Simulation summary

crystal & symmetry & theory & remark & result \\
\hline
monoclinic Ge5Te4Se & #12 & HSE06 with spin–orbit coupling & - & smallest eigenvalue of the σ/τ tensor at zero doping and 900 K 2.4 ×10¹⁸ per Ω m s \\
orthorhombic RuAsP & #31 & r²SCAN with spin–orbit coupling & The undoped crystal's own electrons and holes change the coefficient by 10 μV/K or more up to 10¹⁸ per cm³ at 600 K and up to 10¹⁹ at 900 K, and the second set's often at heavier doping and lower temperature too. Those values hang on the gap, and on giving electrons and holes the same relaxation time. r2SCAN usually makes a gap too narrow. HSE06 gives these bands a gap of 0.98 eV & intrinsic a-axis conductivity normalised by the relaxation time τ at 300 K 3.6e-05 ×10¹⁸ per Ω m s; intrinsic a-axis conductivity normalised by the relaxation time τ at 600 K 0.033 ×10¹⁸ per Ω m s; intrinsic a-axis conductivity normalised by the relaxation time τ at 900 K 0.45 ×10¹⁸ per Ω m s; b-axis electrical conductivity per relaxation time σ/τ of the undoped material at 300 K 3.8e-05 ×10¹⁸ per Ω m s; b-axis electrical conductivity per relaxation time σ/τ of the undoped material at 600 K 0.037 ×10¹⁸ per Ω m s; b-axis electrical conductivity per relaxation time σ/τ of the undoped material at 900 K 0.49 ×10¹⁸ per Ω m s \\
Ag2GeSeS2 & Cmc21 & HSE06 with spin–orbit coupling & - & intrinsic a-axis conductivity normalised by the relaxation time τ at 900 K 0.00071 ×10¹⁸ per Ω m s; b-axis electrical conductivity per relaxation time σ/τ of the undoped material at 900 K 0.00079 ×10¹⁸ per Ω m s; c-axis electrical conductivity per relaxation time σ/τ of the undoped material at 900 K 0.0012 ×10¹⁸ per Ω m s \\
orthorhombic CdZn4Se4S & #44 & r²SCAN with spin–orbit coupling & - & intrinsic a-axis conductivity normalised by the relaxation time τ at 900 K 0.00017 ×10¹⁸ per Ω m s; b-axis electrical conductivity per relaxation time σ/τ of the undoped material at 900 K 0.00016 ×10¹⁸ per Ω m s; c-axis electrical conductivity per relaxation time σ/τ of the undoped material at 900 K 0.00016 ×10¹⁸ per Ω m s \\
trigonal MgSb4Te7 & #164 & r²SCAN with spin–orbit coupling & The undoped crystal's own electrons and holes change the coefficient by 10 μV/K or more up to 10¹⁸ per cm³ at 300 K, up to 10¹⁹ at 600 K and up to 10²⁰ at 900 K, and the second set's often at heavier doping and lower temperature too. Those values, of which some even have their sign reversed, hang on the gap, and on giving electrons and holes the same relaxation time. r2SCAN can close a real gap. HSE06 gives these bands a gap of 0.12 eV & undoped electrical conductivity over relaxation time at 300 K 0.31 ×10¹⁸ per Ω m s; undoped electrical conductivity over relaxation time at 600 K 0.93 ×10¹⁸ per Ω m s; undoped electrical conductivity over relaxation time at 900 K 1.7 ×10¹⁸ per Ω m s \\
monoclinic Ag2CdSiTe3S & #8 & r²SCAN with spin–orbit coupling & The undoped crystal's own electrons and holes change the coefficient by 10 μV/K or more up to 10¹⁹ per cm³ at 900 K, and the second set's often at heavier doping and lower temperature too. Those values hang on the gap, and on giving electrons and holes the same relaxation time. r2SCAN usually makes a gap too narrow. HSE06 gives these bands a gap of 1.13 eV & undoped electrical conductivity over relaxation time at 600 K 0.0042 ×10¹⁸ per Ω m s; undoped electrical conductivity over relaxation time at 900 K 0.079 ×10¹⁸ per Ω m s \\
MgPTe3 & C2/m & HSE06 with spin–orbit coupling & - & undoped electrical conductivity over relaxation time at 900 K 0.0015 ×10¹⁸ per Ω m s \\
orthorhombic InSiP3 & #62 & HSE06 with spin–orbit coupling & - & c-axis electrical conductivity per relaxation time σ/τ of the undoped material at 300 K 0.00013 ×10¹⁸ per Ω m s; c-axis electrical conductivity per relaxation time σ/τ of the undoped material at 600 K 0.051 ×10¹⁸ per Ω m s; c-axis electrical conductivity per relaxation time σ/τ of the undoped material at 900 K 0.50 ×10¹⁸ per Ω m s \\
luzonite-type InGa3As4 & - & r²SCAN with spin–orbit coupling & The undoped crystal's own electrons and holes change the coefficient by 10 μV/K or more up to 10¹⁸ per cm³ at 600 K and up to 10¹⁹ at 900 K, and the second set's often at heavier doping and lower temperature too. Those values hang on the gap, and on giving electrons and holes the same relaxation time. r2SCAN usually makes a gap too narrow. HSE06 gives these bands a gap of 0.89 eV & undoped electrical conductivity over relaxation time at 300 K 4e-05 ×10¹⁸ per Ω m s; undoped electrical conductivity over relaxation time at 600 K 0.019 ×10¹⁸ per Ω m s; undoped electrical conductivity over relaxation time at 900 K 0.18 ×10¹⁸ per Ω m s \\
orthorhombic Cu2SiSeS2 & #44 & r²SCAN with spin–orbit coupling & The undoped crystal's own electrons and holes change the coefficient by 10 μV/K or more up to 10¹⁹ per cm³ at 600 K and up to 10²⁰ at 900 K, and the second set's often at heavier doping and lower temperature too. Those values, of which some even have their sign reversed, hang on the gap, and on giving electrons and holes the same relaxation time. r2SCAN usually makes a gap too narrow. HSE06 gives these bands a gap of 1.26 eV & intrinsic a-axis conductivity normalised by the relaxation time τ at 300 K 0.00060 ×10¹⁸ per Ω m s; intrinsic a-axis conductivity normalised by the relaxation time τ at 600 K 0.21 ×10¹⁸ per Ω m s; intrinsic a-axis conductivity normalised by the relaxation time τ at 900 K 1.9 ×10¹⁸ per Ω m s; b-axis electrical conductivity per relaxation time σ/τ of the undoped material at 300 K 9.2e-05 ×10¹⁸ per Ω m s; b-axis electrical conductivity per relaxation time σ/τ of the undoped material at 600 K 0.026 ×10¹⁸ per Ω m s; b-axis electrical conductivity per relaxation time σ/τ of the undoped material at 900 K 0.20 ×10¹⁸ per Ω m s \\
monoclinic Cu2ZnIn2S5 & #8 & HSE06 with spin–orbit coupling & - & undoped electrical conductivity over relaxation time at 600 K 5.9e-05 ×10¹⁸ per Ω m s; undoped electrical conductivity over relaxation time at 900 K 0.0043 ×10¹⁸ per Ω m s \\
LiYbSb & Pnma & r²SCAN with spin–orbit coupling & The undoped crystal's own electrons and holes change the coefficient by 10 μV/K or more up to 10²¹ per cm³ at 300 K, up to 10²¹ at 600 K and up to 10²¹ at 900 K, and the second set's often at heavier doping and lower temperature too. Those values, of which some even have their sign reversed, hang on the overlap, and on giving electrons and holes the same relaxation time. r2SCAN can close a real gap; The holes are so heavy that they may hop rather than move in bands, which the calculation assumes & c-axis electrical conductivity per relaxation time σ/τ of the undoped material at 300 K 36 ×10¹⁸ per Ω m s; c-axis electrical conductivity per relaxation time σ/τ of the undoped material at 600 K 66 ×10¹⁸ per Ω m s; c-axis electrical conductivity per relaxation time σ/τ of the undoped material at 900 K 89 ×10¹⁸ per Ω m s \\
trigonal CdZnSeS & #156 & HSE06 with spin–orbit coupling & - & intrinsic a-axis conductivity normalised by the relaxation time τ at 900 K 0.00033 ×10¹⁸ per Ω m s; c-axis electrical conductivity per relaxation time σ/τ of the undoped material at 900 K 0.00029 ×10¹⁸ per Ω m s \\
orthorhombic ScInSe3 & #36 & HSE06 with spin–orbit coupling & - & undoped electrical conductivity over relaxation time at 600 K 3e-05 ×10¹⁸ per Ω m s; undoped electrical conductivity over relaxation time at 900 K 0.0033 ×10¹⁸ per Ω m s \\
monoclinic AgPdO2 & #10 & r²SCAN with spin–orbit coupling & The undoped crystal's own electrons and holes change the coefficient by 10 μV/K or more up to 10¹⁸ per cm³ at 300 K, up to 10²⁰ at 600 K and up to 10²¹ at 900 K, and the second set's often at heavier doping and lower temperature too. Those values, of which some even have their sign reversed, hang on the gap, and on giving electrons and holes the same relaxation time. r2SCAN usually makes a gap too narrow. HSE06 gives these bands a gap of 1.23 eV & intrinsic conductivity normalised by the scattering time τ along the axis of highest σ at 300 K 0.055 ×10¹⁸ per Ω m s; intrinsic conductivity normalised by the scattering time τ along the axis of highest σ at 600 K 1.7 ×10¹⁸ per Ω m s; intrinsic conductivity normalised by the scattering time τ along the axis of highest σ at 900 K 6.4 ×10¹⁸ per Ω m s; second-highest principal conductivity over scattering time at 300 K without doping 0.037 ×10¹⁸ per Ω m s; second-highest principal conductivity over scattering time at 600 K without doping 1.1 ×10¹⁸ per Ω m s; second-highest principal conductivity over scattering time at 900 K without doping 4.1 ×10¹⁸ per Ω m s \\
Nb3Sb2Te5 & I-43m & r²SCAN with spin–orbit coupling & The undoped crystal's own electrons and holes change the coefficient by 10 μV/K or more up to 10¹⁹ per cm³ at 900 K, and the second set's often at heavier doping and lower temperature too. Those values hang on the gap, and on giving electrons and holes the same relaxation time. r2SCAN usually makes a gap too narrow. HSE06 gives these bands a gap of 1.17 eV & undoped electrical conductivity over relaxation time at 600 K 0.00086 ×10¹⁸ per Ω m s; undoped electrical conductivity over relaxation time at 900 K 0.033 ×10¹⁸ per Ω m s \\
monoclinic FeAsP & #14 & r²SCAN with spin–orbit coupling & The undoped crystal's own electrons and holes change the coefficient by 10 μV/K or more up to 10¹⁹ per cm³ at 600 K and up to 10²⁰ at 900 K, and the second set's often at heavier doping and lower temperature too. Those values, of which some even have their sign reversed, hang on the gap, and on giving electrons and holes the same relaxation time. r2SCAN usually makes a gap too narrow & intrinsic conductivity normalised by the scattering time τ along the axis of highest σ at 300 K 0.00015 ×10¹⁸ per Ω m s; intrinsic conductivity normalised by the scattering time τ along the axis of highest σ at 600 K 0.090 ×10¹⁸ per Ω m s; intrinsic conductivity normalised by the scattering time τ along the axis of highest σ at 900 K 0.92 ×10¹⁸ per Ω m s; second-highest principal conductivity over scattering time at 300 K without doping 0.00010 ×10¹⁸ per Ω m s; second-highest principal conductivity over scattering time at 600 K without doping 0.072 ×10¹⁸ per Ω m s; second-highest principal conductivity over scattering time at 900 K without doping 0.80 ×10¹⁸ per Ω m s \\
trigonal Ge3Te2Se & #164 & HSE06 with spin–orbit coupling & - & undoped electrical conductivity over relaxation time at 900 K 2.5 ×10¹⁸ per Ω m s \\
tetragonal SrLa2Ta2N6 & #139 & HSE06 with spin–orbit coupling & - & intrinsic a-axis conductivity normalised by the relaxation time τ at 600 K 0.0045 ×10¹⁸ per Ω m s; intrinsic a-axis conductivity normalised by the relaxation time τ at 900 K 0.11 ×10¹⁸ per Ω m s \\
rhombohedral SnP3 & #166 & HSE06 with spin–orbit coupling & - & undoped electrical conductivity over relaxation time at 300 K 300 ×10¹⁸ per Ω m s; undoped electrical conductivity over relaxation time at 600 K 300 ×10¹⁸ per Ω m s; undoped electrical conductivity over relaxation time at 900 K 300 ×10¹⁸ per Ω m s \\
monoclinic TlBSe3 & #9 & HSE06 with spin–orbit coupling & - & undoped electrical conductivity over relaxation time at 900 K 0.00041 ×10¹⁸ per Ω m s \\
orthorhombic CuAlZrS4 & #74 & r²SCAN with spin–orbit coupling & The undoped crystal's own electrons and holes change the coefficient by 10 μV/K or more up to 10¹⁸ per cm³ at 300 K, up to 10¹⁹ at 600 K and up to 10²⁰ at 900 K, and the second set's often at heavier doping and lower temperature too. Those values, of which some even have their sign reversed, hang on the gap, and on giving electrons and holes the same relaxation time. r2SCAN usually makes a gap too narrow. HSE06 gives these bands a gap of 0.86 eV & undoped electrical conductivity over relaxation time at 300 K 0.025 ×10¹⁸ per Ω m s; undoped electrical conductivity over relaxation time at 600 K 0.57 ×10¹⁸ per Ω m s; undoped electrical conductivity over relaxation time at 900 K 2.0 ×10¹⁸ per Ω m s \\
La3CuSiSe7 & P63 & r²SCAN with spin–orbit coupling & - & intrinsic a-axis conductivity normalised by the relaxation time τ at 900 K 0.00013 ×10¹⁸ per Ω m s; c-axis electrical conductivity per relaxation time σ/τ of the undoped material at 900 K 0.00019 ×10¹⁸ per Ω m s \\
monoclinic TaAs2 & #12 & r²SCAN with spin–orbit coupling & The undoped crystal's own electrons and holes change the coefficient by 10 μV/K or more up to 10²⁰ per cm³ at 300 K, up to 10²⁰ at 600 K and up to 10²¹ at 900 K, and the second set's often at heavier doping and lower temperature too. Those values, of which some even have their sign reversed, hang on the overlap, and on giving electrons and holes the same relaxation time. r2SCAN can close a real gap. HSE06 gives these bands no gap & intrinsic conductivity normalised by the scattering time τ along the axis of highest σ at 300 K 24 ×10¹⁸ per Ω m s; intrinsic conductivity normalised by the scattering time τ along the axis of highest σ at 600 K 31 ×10¹⁸ per Ω m s; intrinsic conductivity normalised by the scattering time τ along the axis of highest σ at 900 K 40 ×10¹⁸ per Ω m s; second-highest principal conductivity over scattering time at 300 K without doping 21 ×10¹⁸ per Ω m s; second-highest principal conductivity over scattering time at 600 K without doping 27 ×10¹⁸ per Ω m s; second-highest principal conductivity over scattering time at 900 K without doping 36 ×10¹⁸ per Ω m s \\